First-principles data

- ordered Hf₀.₅Zr₀.₅O₂ (Pc, #7), magnesium substituting for hafnium adjacent to a hydrogen interstitial defect, modeled as an ordered alloy: DFT-HSE06 binding energy ((Mg(Hf)-Hᵢ)⁻¹ formed from Mg(Hf)⁻² + Hᵢ⁺¹, energy released on pairing) 0.79 eV, binding energy ((Mg(Hf)-Hᵢ)⁻³ formed from Mg(Hf)⁻² + Hᵢ⁻¹, energy released on pairing) -0.05 eV
- CoPt2Ni9 (P4/mmm): PBEsol+DMFT maximum dynamically screened moment of a d shell in the paramagnetic state 1.521 μB, highest instantaneous on-site magnetic moment of the d electrons 1.843 μB
- Zr2AlC (R-3m), on the lattice of Zr2GaC: LAK density of states within about 0.2 eV of the Fermi energy 0.291 states/eV per atom, ⟨vF⟩ 5.854 10⁵ m/s
- TlPrTe2 (R-3m): r2SCAN+rVV10 and r2SCAN average ħω_LO 16 meV
- ScRu2Al (Imm2): DFT-r2SCAN zz component of the Sc electric-field-gradient tensor in its principal axis system -2.89 ×10²¹ V/m², η of the EFG at Sc 0.92, magnitude of the Sc quadrupole coupling constant 15.4 MHz, highest Sc NQR frequency 2.99 MHz, zz component of the Al electric-field-gradient tensor in its principal axis system -1.29 ×10²¹ V/m², η of the EFG at Al 0.20
- monoclinic Li₂HgSnS₂Te₂ (C2, #5): DFT-PBEsol (remark: doubtful) electron effective mass 0.22 m0
- CuB₀.₁₂₅Ga₀.₈₇₅Se₂ (I4̄2d, #122), random solid solution: DFT-HSE06 calculated band-gap energy (incl. SOC) 1.45 eV
- hexagonal Na₃Ba₃AsP₂ (P6̄2m, #189): DFT-HSE06 calculated lowest direct bandgap 1.54 eV, calculated band-gap energy (incl. SOC) 1.54 eV
- trigonal Ac₃Al₂MoO₉ (P3̄m1, #164): DFT-HSE06 calculated lowest direct bandgap 2.96 eV
- orthorhombic Zr₂PtPd (Cmmm, #65), same cell size and shape as Ti₂PtPd: optB88-vdW density of states within about 0.2 eV of the Fermi energy 0.750 states/eV per atom, ⟨vF⟩ 5.805 10⁵ m/s
- monoclinic FeVSe₂ (P2₁/c, #14): r2SCAN+rVV10 ΔHf -0.7 eV per atom
- rhombohedral ScCrAs₂ (R3̄m, #166): DFT-r2SCAN partial DOS of Sc 3d states at EF per eV and Sc atom 0.15, partial DOS of Cr 3d states at EF per eV and Cr atom 0.10, partial DOS of As 4s states at EF per eV and As atom 0.002, partial DOS of As 4p states at EF per eV and As atom 0.083
- tetragonal CuAl₃P₂Se₂ (P4̄m2, #115), (001) face: DFT-r2SCAN surface energy σ 0.3 J/m²
- La2(SO4)3 (R-3c): DFT-r2SCAN formation energy relative to the convex hull 42 meV per atom, atomization energy per atom 5.29 eV per atom, calculated density 2.82 g/cm^3; vs experiment: La2(SO4)3 (orthorhombic): density = 3.6 g/cm³
- orthorhombic Pb₂OClF(001)/tetragonal CuInS₂(101) interface: r2SCAN+rVV10 with HSE06 band edges valence band offset of the film with respect to the substrate -1.31 eV, conduction band offset of the film with respect to the substrate 0.836 eV
- tetragonal InGa₅P₆ (P4̄m2, #115), neutral copper interstitial defect, 24-atom host supercell, chemical potentials taken from the elemental phases: DFT-HSE06 (remark: doubtful: it includes the strain energy of another functional's geometry) E_f 2.3 eV
- orthorhombic Y₂HfO₅ (Cmcm, #63), (110) face, 2 O termination above O, from the bulk band edges: DFT-HSE06 surface electron affinity 1.1 eV
- In3SbSe6 (P21/m): r2SCAN+rVV10 calculated lowest direct bandgap 1.01 eV, calculated band-gap energy (incl. SOC) 0.76 eV
- Sc2RuNi (P4/mmm): DFT-PBEsol wavenumber of the lowest-lying optical phonon at the Brillouin zone centre (negative if imaginary) 143.7 cm^-1, phonon-induced electrical resistivity parallel to the basal plane at 300 K 8.494 micro-ohm cm, phonon contribution to the c-axis resistivity at 300 K 4.594 micro-ohm cm, electron-phonon interaction constant lambda 0.112, electron mean free path λ (300 K) 25.64 nm
- tetragonal Ti₅Ni₄Al (P4/mmm, #123): DFT-PBEsol wavenumber of the lowest-lying optical phonon at the Brillouin zone centre (negative if imaginary) 57.36 cm^-1
- Nb4InAlC2 (P-6m2): DFT-r2SCAN partial DOS of Nb 4d states at EF per eV and Nb atom 0.77, partial DOS of In 5s states at EF per eV and In atom 0.003, partial DOS of In 5p states at EF per eV and In atom 0.11, partial DOS of Al 3p states at EF per eV and Al atom 0.12, partial DOS of C 2p states at EF per eV and C atom 0.064
- triclinic In₅AlAs₂P₄ (P1, #1), -0.5% (010) biaxial strain: DFT-PBEsol calculated direct gap Eg,dir 0.701 eV
- tetragonal La₂Pt₄AgZn₃ (P4̄m2, #115): DFT-r2SCAN product of resistivity and electron mean free path along the least favourable axis 17.7 ×10⁻¹⁶ Ω m²
- monoclinic Ag₂CrInO₄ (C2/m, #12): TM (remark: not the ground state; doubtful: it includes the strain energy of another functional's geometry) ΔHf -1.2 eV per atom